Calculated properties

## MoWGa4Sb2O16 (Immm)
N12 results
remark: doubtful: it includes the strain energy of another functional's geometry
mixing energy relative to MoGa2SbO8 and WGa2SbO8 in the Cmmm structure: -0.036 meV/atom